When RuOsSi3 in Pbcn is calculated with r²SCAN, the shear modulus is 132 GPa and the Young's modulus is 333 GPa. When EuGa2 in Imma is calculated with r²SCAN, the magnetisation is 1.26 T and the spin polarisation at Fermi level is 71 %. We ran HSE on Ag2PdCl2F2 in Cmce and found that its theoretical least direct gap is 2.49 eV and its theoretical band gap with spin-orbit coupling is 2.44 eV. We ran r²SCAN + SOC on conduction electrons in Ba3MgNb2O9 in P-3m1 and found that its Seebeck coefficient at 300 K (doping 1e+18 per cm³) is -519 μV/K, its Seebeck coefficient at 300 K (doping 1e+19 per cm³) is -328 μV/K, its Seebeck coefficient at 300 K (doping 1e+20 per cm³) is -184 μV/K and its Seebeck coefficient at 300 K (doping 1e+21 per cm³) is -104 μV/K. We ran r²SCAN on tysonite-type BiF3 and found that its electrons per atom (filled shells, Bi 6s) is 1.9, its band centre from the valence band top (filled shells, Bi 6s) is -6.78 eV, its electrons per atom (filled shells, Bi 6p) is 0.9, its band centre from the valence band top (filled shells, Bi 6p) is -3.64 eV, its electrons per atom (filled shells, F 2p) is 5.6 and its band centre from the valence band top (filled shells, F 2p) is -2.19 eV. We ran HSE on Pb substituting for Ge in ZnGeO3 in Pnma (1 in 8) and found that its lattice constant a is 5.127 Å, its lattice constant b is 7.426 Å, its lattice constant c is 5.045 Å, its mean distance from the doped site to its 6 nearest neighbours is 2.105 Å and its change in volume per atom is 3.835 %. When CuAlGeTe4 in I-4 is calculated with r²SCAN+rVV10, the density is 5.48 g/cm³, the energy above competing phases is -2 meV/atom and the cohesive energy is 3.37 eV/atom. When C4H7N8NaO3 in P-1 is calculated with r²SCAN+rVV10, the energy of formation is -0.40 eV per atom. We ran r²SCAN with HSE06 band edges on S_O in Cd4OS3 in Pmn21 (in the growth that favours it most) and found that its formation energy with Fermi level at valence band top (charge 0) is 0.10 eV. We ran r²SCAN on Mg12InSn3 in P4/mmm and found that its interband ε2 (0.5 eV) is 43, its interband ε2 (0.75 eV) is 18, its interband ε2 (1 eV) is 23, its interband ε2 (1.25 eV) is 47, its interband ε2 (1.5 eV) is 30 and its interband ε2 (2 eV) is 40. When MgCN2 in P63/mmc (-3.6% uniaxial strain along [1-100]) is calculated with HSE, the lattice constant a is 3.190 Å, the lattice constant c is 9.443 Å, the density is 2.510 g/cm³, the mean distance to the nearest neighbour is 1.454 Å, the shortest distance from N to its first shell of neighbours is 1.220 Å and the longest distance from N to its first shell of neighbours is 1.220 Å. When La5Sn in Cmmm is calculated with r²SCAN, the field gradient Vzz (Sn) is 6.17 ×10²¹ V/m² and the field gradient's asymmetry (Sn) is 0.48. When HfTiMoS6 in R3 is calculated with rVV10, the energy of formation is -1.22 eV per atom. We ran r²SCAN on ScV2Ru3 in P4/mmm and found that its interband ε2 (0.5 eV) is 64, its interband ε2 (0.75 eV) is 49, its interband ε2 (1 eV) is 30, its interband ε2 (1.25 eV) is 27, its interband ε2 (1.5 eV) is 31 and its interband ε2 (2 eV) is 46. When V2Ru3Ir in P2/m is calculated with r²SCAN, the permittivity at 633 nm (ε1) is 4.8 and the permittivity at 633 nm (ε2) is 51. When Rb3KZn2Sn2 in Pm is calculated with PET-OMat-S (machine-learned potential), the bulk modulus is 12 GPa.